Task: estimate the r²SCAN result for a neutral vanadium monovacancy in V4SiC2 [Cmcm, No. 63] (site 4c at 0 0.42 0.25, V-rich).
Answer: unrelaxed formation energy 3.09 eV and change of net moment 0.0 μB

Task: estimate the r²SCAN result for a neutral O monovacancy in CuAl2Si2O7F2 [Pnma, No. 62] (site 8d at 0.24 0.65 0.47, O-rich).
Answer: unrelaxed formation energy 6.08 eV and change of net moment 0.0 μB

Q: What does r²SCAN give for a neutral Sc vacancy in Sc9Mg3O2 [P-3m1] (site 6i at 0.17 0.83 0.33, Sc-rich)?
A: The unrelaxed formation energy is 1.66 eV.

Task: estimate the r²SCAN result for a neutral Cl monovacancy in antifluorite potassium hexachloropalladate (Cl-rich).
Answer: unrelaxed formation energy 1.40 eV and change of net moment 1 μB

Task: estimate the r²SCAN result for a neutral Ge monovacancy in monoclinic iron monogermanide (site 4i at 0.19 0 0.86, Ge-rich) (remark: ends as Fe on Ge's site beside a vacancy of Fe).
Answer: unrelaxed formation energy 1.66 eV and change of net moment 1 μB

Task: estimate the r²SCAN result for a neutral Se monovacancy in Ni3In2Se2 shandite (Se-rich).
Answer: unrelaxed formation energy 2.59 eV

Task: estimate the r²SCAN result for a neutral F monovacancy in barium magnesium tetrafluoride [Cmc21, No. 36] (site 4a at 0 0.33 0.77, F-rich).
Answer: unrelaxed formation energy 6.93 eV and change of net moment 1 μB

Task: estimate the r²SCAN result for a neutral B monovacancy in SrAlO(BO3) [Pccn, No. 56] (B-rich).
Answer: unrelaxed formation energy 11.22 eV and change of net moment 1 μB

Task: estimate the r²SCAN+rVV10 result for a neutral O monovacancy in C6H8CoO4 [C2/c, No. 15] (site 8f at 0.1 0.07 0.97, O-rich).
Answer: unrelaxed formation energy 5.29 eV and change of net moment 0.0 μB

Q: What does r²SCAN give for a neutral Ca monovacancy in CaAl4 [I4/mmm, No. 139] (Ca-rich)?
A: The unrelaxed formation energy is 2.33 eV.

Q: What does r²SCAN give for a neutral O vacancy in spinel ZnIn2O4 [Fd-3m] (O-rich)?
A: The unrelaxed formation energy is 4.53 eV and the change of net moment is 0.0 μB.

Task: estimate the r²SCAN result for a neutral P monovacancy in Hf4CuP [P4/mcc, No. 124] (P-rich).
Answer: unrelaxed formation energy 3.74 eV and change of net moment 0.0 μB

Task: estimate the r²SCAN result for a neutral Bi monovacancy in Sr2Bi2O5 [Pnma, No. 62] (site 4c at 0.31 0.25 0.37, Bi-rich).
Answer: unrelaxed formation energy 7.17 eV and change of net moment 1 μB

Task: estimate the r²SCAN result for a neutral Ir monovacancy in L12-ordered Mn3Ir (Ir-rich).
Answer: unrelaxed formation energy 3.03 eV and change of net moment 0.2 μB

Q: What does r²SCAN give for a neutral Ge monovacancy in Ti4GeSi3 [P21/m, No. 11] (Ge-rich)?
A: The unrelaxed formation energy is 2.75 eV.

Task: estimate the r²SCAN result for a neutral La monovacancy in La3RhIn5 [P-62m, No. 189] (La-rich).
Answer: unrelaxed formation energy 3.74 eV and change of net moment 0.0 μB